Calculated properties

compound, symmetry, theory, result
La4BiSb2As, P2/m, r²SCAN+rVV10, conventional cell volume 270.6 Å³; number of formula units Z 1
C15H10N4O2, P-1, r²SCAN+rVV10, volume of the unit cell 598.3 Å³; number of atoms in the cell 62
CaMg2Ag4, I4/mmm, LDA, unit cell volume 264.6 Å³; number of atoms in the cell 14
MnFeVO6, P21, r²SCAN+U, unit-cell volume (18 atoms) 176.4 Å³
Li5Ca, P6/mmm, r2SCAN, volume of the unit cell 150.5 Å³; number of formula units Z 1
AgPbCl3, Pm, PET-MAD-S 1.6 (machine-learned potential), conventional cell volume 164.2 Å³; number of formula units Z 1; volume per atom 32.85 Å³
rocksalt zirconium nitride, Fm-3m, LDA, volume of the unit cell 92.65 Å³; number of formula units Z 4
SrFe2HfO6, P-6m2, PET-OMat-S (machine-learned potential), unit cell volume 142.6 Å³; number of formula units Z 1
SrHf15O31, P1, r2SCAN, unit cell volume 564.5 Å³; number of atoms in the cell 47
Re3MoO12, Pmmm, r2SCAN, unit cell volume (16 atoms) 214.5 Å³
MoNi2Cu, Pmmm, r2SCAN, unit cell volume (Z = 3) 143.0 Å³; volume per atom 11.92 Å³
wurtzite magnesium telluride, P63mc, LDA, volume of the conventional unit cell (4 atoms) 131.7 Å³